Crystal	Symmetry	Theory	mh* in the heaviest direction [mₑ]	mh* (DOS) [mₑ]	VB effective density of states at room temperature [per cm³]
Cu2PO4	P-1, No. 2	HSE	45	7.2	4.8e+20
V5S4 (vanadium sulfide)	I4/m, No. 87	HSE	33	9.9	7.9e+20
Nb9WO25	C2	HSE	28	5.1	2.9e+20